NiIr₇ intermetallic (I4/mmm); MACE-MPA-0 (machine-learned potential); elastic constant C44 212.2 GPa; Poisson's ratio (Hill) 0.290; polycrystalline longitudinal elastic wave velocity vl 5.570 km s⁻¹; speed of sound (shear waves, polycrystal) 3.029 km s⁻¹; Debye temperature from elastic constants 416.5 K
rubidium potassium manganese bromide RbKMn₂Br₆ (C2/c); r²SCAN+U+rVV10; electron DOS effective mass 0.50 m_e; conduction band effective density of states Nc at 300 K 8.8e+18 cm⁻³; separation between the lowest conduction band and the next one of the same spin 0.29 eV; effective mass of a hole (m*h) 14 m_e; mdh* 9.3 m_e; 300 K effective density of valence-band states NV 7.1e+20 cm⁻³
RbAgNb₄P₂S₂₀ (P1); r²SCAN+rVV10; P–S nearest-neighbor distance 2.00 Å; shortest S–S bond length 2.03 Å; Ag–S nearest-neighbor distance 2.47 Å; Nb–S nearest-neighbor distance 2.49 Å; Rb–S nearest-neighbor distance 3.37 Å
ceria (ceric oxide), Na interstitial defect, in the growth that favours it most; r²SCAN with HSE06 band edges (remark: further charges may be stable); defect formation energy at mid-gap 0.29 eV
potassium thallium oxide KTlO (C2/m); r²SCAN with spin–orbit coupling; intrinsic S at 900 K -532 μV K⁻¹
terbium aluminum germanide Tb₂AlGe₃ (Pnma); r2SCAN; V/N 21 Å³/atom
TlW(PO4)2 (P-1); r²SCAN+U; electron DOS effective mass 1.8 m_e; conduction band effective density of states Nc at 300 K 6.3e+19 cm⁻³; separation between the lowest conduction band and the next one of the same spin 0.39 eV; energy distance to the bottom of the conduction band of opposite spin 0.49 eV; effective mass of a hole (m*h) 6.4 m_e; mdh* 5.7 m_e
Sc₃Ni intermetallic (Immm); r2SCAN; Ni-site Vzz -5.32 ×10²¹ V/m²; η of the EFG at Ni 0.71; magnitude of e²qQ/h at the Ni site 20.8 MHz; highest-frequency Ni NQR line 11.3 MHz
Ag₂ZnAl intermetallic (Cm); r2SCAN; magnitude of e²qQ/h at the Al site 2.03 MHz; highest-frequency Al NQR line 0.596 MHz
BiZnO2F (P4mm); r²SCAN with spin–orbit coupling; thermopower of the undoped material at 900 K assuming DOS-proportional scattering -725 μV K⁻¹
magnesium cadmium oxide MgCd₂O₃ (Cmc2₁); r²SCAN with spin–orbit coupling (remark: The undoped crystal's own electrons and holes change the coefficient by 10 μV/K or more up to 10¹⁸ per cm³ at 900 K, and the second set's often at heavier doping and lower temperature too. Those values hang on the gap, and on giving electrons and holes the same relaxation time. r2SCAN usually makes a gap too narrow. HSE06 gives these bands a gap of 2.27 eV); thermopower of the undoped material at 900 K assuming DOS-proportional scattering -669 μV K⁻¹
Ti₄NSe₅ (C2/m); r2SCAN; Bader volume averaged over Ti sites 9.6 Å³; Bader volume averaged over N sites 13.4 Å³; Bader volume averaged over Se sites 26.3 Å³
Sc5AsP4 (I4/m); r2SCAN; unscreened plasma frequency 2.70 eV; √⟨v_F²⟩ 7.31 ×10⁵ m/s; ρ0λ product 49.9 ×10⁻¹⁶ Ω m²; lowest plasma frequency ωp 2.67 eV; largest principal value of ωp 2.72 eV; resistivity scaling figure of merit ρλ for the best axis 49.3 ×10⁻¹⁶ Ω m²
La₂Mg₄NiRu intermetallic (Amm2); r2SCAN; ε2^inter(3 eV) 12; ε2^inter(5 eV) 4.3
YMg₃Co₈ intermetallic (R3m); r2SCAN; V/N 14 Å³/atom
3R-tungsten(IV) sulfide, Nb-for-W substitution; DD-RSH-CAM; acceptor ionization energy (-1/0) 0.09 eV; trap depth Ec − Et (-1/0) 1.54 eV
CaCo (R-3m); r²SCAN+rVV10; magnitude of e²qQ/h at the Co site 4.40 MHz; highest-frequency Co NQR line 0.944 MHz
calcium gallium arsenide Ca₃GaAs₃ (Pnma); r2SCAN; modulus of rigidity 32 GPa; Young's modulus 80 GPa
CoRuIr2 (I4/mmm); r2SCAN; Fermi-level density of states 1.09 per eV per atom
CaPtInGa intermetallic (Cmc2₁); r2SCAN; Ca 3d partial density of states at the Fermi level per eV per Ca atom 0.31; Pt 5d partial density of states at the Fermi level per eV per Pt atom 0.20; In 5s partial density of states at the Fermi level per eV per In atom 0.052; In 5p partial density of states at the Fermi level per eV per In atom 0.42; Ga 4s partial density of states at the Fermi level per eV per Ga atom 0.063; Ga 4p partial density of states at the Fermi level per eV per Ga atom 0.42
Zn4MnS5 (P3m1); r²SCAN and HSE06 (remark: signs depend on the cell's orientation); piezoelectric modulus d15 -4.7 pC/N; piezoelectric modulus d22 -0.3 pC/N; piezoelectric modulus d31 -1.3 pC/N; piezoelectric modulus d33 2.1 pC/N
Ti₂FePtCo₂Al₂ (P-4m2); PBEsol+SOC; magnetic moment per atom 0.1 μB/atom
RuTeSe (P2₁/c); r2SCAN; Se-site Vzz 22.4 ×10²¹ V/m²; η of the EFG at Se 0.36
SrLaIn₆ intermetallic (P4/mmm); r2SCAN; electron occupation of the 5d subshell per lanthanum atom 2.5; mean energy of the filled lanthanum 5d states measured from the Fermi level -2.11 eV; electron occupation of the 4f subshell per lanthanum atom 0.1; mean energy of the filled lanthanum 4f states measured from the Fermi level -1.19 eV; electron occupation of the 5s subshell per indium atom 1.3; mean energy of the filled indium 5s states measured from the Fermi level -5.04 eV